DFT results

We ran GW (G0W0@r2SCAN) on pyrite-type magnesium difluoride and found that its calculated band gap is 12.35 eV. In the lab, MgF2 (P42/mnm) shows an optical gap of 11.8 eV (single crystal, approximate one-photon absorption edge).